Computed values

crystal & space group & system & theory & remark & result \\
\hline
V3CrIn2C2 & P3m1 & - & r2SCAN & - & C$_{11}$ 279 GPa; C$_{12}$ 59.9 GPa; C$_{13}$ 86.7 GPa; C$_{33}$ 257 GPa; C$_{44}$ 95.3 GPa; C$_{14}$ 3.8 GPa \\
AsSe$_2$ & C2/m & - & r²SCAN+D3(BJ) & - & a 14.96 Å; lattice parameter b 3.849 Å; lattice parameter c 5.699 Å; density ρ 5.066 g/cc; mean nearest-neighbour (NN) spacing 2.374 Å; cell angle beta (conventional cell) 111.5 ° \\
Mn$_6$NiPt & P4/mmm & - & r2SCAN & metallic, and in good metals electrons carry most of the heat & Pugh's ratio B/G 1.64; longitudinal acoustic velocity 4.95 km/s; transverse speed of sound 2.87 km/s; mean acoustic wave velocity 3.19 km/s; Debye temperature 396 K; minimum phonon thermal conductivity 1.0 W/m·K \\
Al$_3$B$_4$N$_7$ & R3m & - & PBEsol & - & lowest zone-centre optic mode frequency (negative when imaginary) 110.4 1/cm; mean high-frequency relative permittivity 4.889; lattice thermal conductivity (κ$_{xx}$ + κ$_{yy}$ + κ$_{zz}$)/3 at 300 K 54.30 W/m·K; κ$_{lat}$ ⊥ c at 300 K 58.18 W/m·K; c-axis phonon thermal conductivity κ$_{ph}$ at T = 300 K 46.55 W/m·K; lattice thermal conductivity (κ$_{xx}$ + κ$_{yy}$ + κ$_{zz}$)/3 at 300 K with one isotope per element 55.70 W/m·K \\
TlI-type SnS & - & Li dopant on a Sn site (Li$_{\mathrm{Sn}}$) & HSE06 & By its imaginary polar vibration the perfect crystal would distort at 0 K, and these numbers are for the undistorted form & (0/-1) charge transition level above the VBM 0.00 eV; (0/-1) charge transition level below the CBM 0.57 eV \\
ordered Ta$_{0.0625}$Nb$_{0.9375}$ & Cmmm & - & r2SCAN & - & C$_{44}$ 58.4 GPa; C$_{55}$ 15.2 GPa; C$_{66}$ 11.6 GPa \\
Fe$_5$Rh$_2$Pd$_2$ & C2/m & - & r2SCAN & - & saturation magnetization 1.71 T; spin polarisation at the Fermi level -60 % \\
KC$_2$N$_2$I & C2/m & - & r²SCAN+rVV10 shifted to the HSE06 gap & - & E$_{onset}$ (direct absorption, α = 1/μm) 5.83 eV; theoretical absorption onset relative to the band gap 0.34 eV; E$_{onset}$ (direct absorption, α = 10/μm) 5.94 eV; direct absorption coefficient at 589 nm 0.00 per μm; theoretical maximum power conversion efficiency of a 0.5 μm thick solar cell from direct absorption 0.0 % \\
AuCu$_2$Al & F$\bar{4}$3m & - & HSE06 & - & near-Fermi-level density of states (DOS, window half-width ≈ 0.2 eV) 0.211 states/eV per atom; average Fermi velocity 15.16 10⁵ m/s \\
RaFe$_2$Cl$_8$ & P$\bar{1}$ & - & r²SCAN+U+rVV10 & - & Fe–Cl nearest-neighbor distance 2.19 Å; Ra–Cl nearest-neighbor distance 3.23 Å \\
AuCrSnS3 & Cmcm & - & r2SCAN & - & Sn 5p orbital occupancy per atom 1.9; S 3p orbital occupancy per atom 4.7; S 3p-band center vs. VBM (occupied states) -3.54 eV \\
arsenopyrite-type RuAsS & - & - & r²SCAN shifted to the HSE06 gap & - & refractive index n (λ → ∞) 3.93; ε$_{inf}$ 15.4; refractive index at 589 nm 5.09; long-wavelength refractive-index anisotropy 0.105; Δn(589 nm) 0.649; E$_{onset}$ (direct absorption, α = 1/μm) 1.94 eV \\
Zn$_2$SiO$_4$ phase III & - & P dopant on a Si site (P$_{\mathrm{Si}}$), at the defect's most favorable μ limit & r²SCAN with HSE06 band edges & - & midgap formation energy -1.02 eV \\
Tl$_5$Sb$_2$Br$_{12}$ & C2/m & - & r²SCAN+rVV10 & - & energy above the hull (EAH) 85 meV/atom; cohesion energy 2.58 eV atom⁻¹; density ρ 5.70 g/cc; formation energy with SOC -0.683 eV atom⁻¹ \\
SrTiSi$_2$O$_7$ & Cmcm & temp. 600 K & r2SCAN & - & median speed of heat-carrying phonons along the highest-κ direction 2.7 km/s; median lifetime of heat-carrying phonons along the direction of highest thermal conductivity 0.47 ps \\
NaBH4 & P42/nmc & Si on B's site & r²SCAN with HSE06 band edges & - & zero-phonon line for hole capture in charge state 0 5.15 eV; relaxation energy for hole capture in charge state 0 2.44 eV; mean phonon energy ħω for hole capture at q = 0 96 meV; lower bound on the electron–phonon coupling strength (Huang–Rhys S) for hole capture at defect charge 0 25.3; classical barrier for nonradiative hole capture in charge state 0 0.75 eV; luminescence peak if a centre of charge 0 captures a hole radiatively 2.71 eV \\